## LiTa3O8 (C2/c, No. 15), vacancy on the O sublattice, frac. coords [0.15, 0.05, 0.06], Wyckoff symbol 8f
DD-RSH-CAM results
remark: further charges may be stable
charge-state transition level (+2/+1) referenced to the VBM: 4.72 eV
charge-state transition level (+2/+1) under the CBM: 1.49 eV
charge-state transition level (+1/0) referenced to the VBM: 4.80 eV
charge-state transition level (+1/0) under the CBM: 1.41 eV

## Li2SrI4 (C2/m), on the lattice of Li2CaI4
r²SCAN results
softest optical mode frequency at q = 0 (negative if unstable): 27.65 1/cm

## Sr4SeS3 (C2/m, No. 12), Li replacing Sr, 4i site at (0.37, 0, 0.13)
r2SCAN+rVV10 with HSE06 band edges results
remark: further charges may be stable
PL band width W(300 K) for electron capture by the 0 state: 0.41 eV

## NaTlPu2Cl8 (P2/m, No. 10)
r2SCAN+rVV10 shifted to the HSE06 gap results
direct absorption onset at α = 1 μm⁻¹: 4.69 eV
calculated absorption onset relative to the band gap: 1.32 eV
direct absorption onset at α = 10 μm⁻¹: 5.89 eV
absorption coefficient at 589 nm from direct transitions: 0.00 per μm
ideal PCE at 0.5 μm absorber thickness (direct transitions only): 0.2 %

## titanium aluminide (TiAl) (Fd-3m, No. 227)
HSE06 results
net magnetization: 0.9 μB/atom

## TaNb2Mo5 (I4/mmm), (100) surface, 9.0 Å film
HSE12s results
remark: doubtful: it includes the strain energy of another functional's geometry
surface formation energy: 3.0 J m⁻²

## Na3Co3MnO8 (R-3m, No. 166)
HSE06 results
calculated band gap E_g: 3.7 eV

## BaAgB9O15 (R3c, No. 161)
r²SCAN results
mean atoms-in-molecules (AIM) charge on Ag: 0.74 e
mean atoms-in-molecules (AIM) charge on Ba: 1.74 e
mean atoms-in-molecules (AIM) charge on B: 2.43 e
mean atoms-in-molecules (AIM) charge on O: -1.62 e

## TaNb2Si2 (P4/mbm, No. 127)
r²SCAN results
volumetric mass density: 8.913 g/cm^3
mean nearest-neighbour (NN) spacing: 2.531 Å
unit cell dimension a: 6.707 Å
c: 3.503 Å
average nearest-neighbor distance around Nb (CN = 4): 2.634 Å
average nearest-neighbor distance around Ta (CN = 4): 2.641 Å

## Pb3O4 (P42/mbc), Sb substituting for Pb (6-fold site), 1 in 12
r2SCAN+rVV10 results
substitution energy: -1.5 eV

## InGeF7 (P21, No. 4), temp. 600 K
r²SCAN results
κ_lat: 1.4 W/m·K
isotopically pure lattice thermal conductivity: 1.4 W/m·K
polycrystalline lattice thermal conductivity (100 nm grain size): 1.4 W/m·K
lattice thermal diffusivity α_L: 0.44 mm²/s
heat capacity at constant volume (C_v): 3.20 MJ/(m³ K)
heat-capacity-weighted phonon–phonon linewidth in per cent of frequency: 7.3

## D019 WCo3, Hf replacing W, 1 out of 6
r²SCAN results
remark: doubtful
net magnetic moment of the simulation cell (spin only): 8.121 μB
highest spin magnetic moment among all atomic sites: 0.669 μB